Calculated properties

ZnCd3S2Se2 [Cm]; DFT (PBEsol); conventional cell volume: 397.7 Å³; number of formula units Z: 2
BaNd2Ti3O10 [P21/m]; revPBE+D3; volume of the conventional unit cell (Z = 4): 837.1 Å³
samarium arsenate (SmAsO4) [I41/a]; MACE-MPA-0 (machine-learned potential); unit cell volume: 306.2 Å³; number of formula units Z: 4; volume per atom: 12.76 Å³
Zr3CO4 [P21/m]; r2SCAN+rVV10; unit cell volume (Z = 6): 574.1 Å³; volume per atom: 11.96 Å³
Sn3GeS4 [Pm]; r2SCAN+rVV10; cell volume: 189.3 Å³; number of formula units Z: 1; volume per atom: 23.66 Å³
Y3O [R-3c]; r2SCAN+rVV10; volume of the unit cell (hexagonal axes): 553.2 Å³; number of formula units Z: 6; volume per atom: 23.05 Å³
NbRh2Zn [Fm-3m]; DFT (r2SCAN); cell volume V (16 atoms): 234.6 Å³; volume per atom: 14.66 Å³
rubidium lead trichloride (RbPbCl3) [R3c]; r2SCAN+rVV10; unit cell volume (hexagonal axes): 1004 Å³; number of atoms in the cell: 30
MgNi2Sb [Fm-3m]; DFT (r2SCAN); unit-cell volume (16 atoms): 228.2 Å³
PdSbTe [P213]; PET-MAD-S 1.6 (machine-learned potential); unit cell volume (12 atoms): 288.9 Å³; volume per atom: 24.08 Å³
tantalum diarsenide (TaAs2) [C2/m]; PET-MAD-S 1.6 (machine-learned potential); unit-cell volume (Z = 4): 217.7 Å³
PrHf2F11 [Ibam]; DFT (r2SCAN); cell volume (Z = 4): 854.6 Å³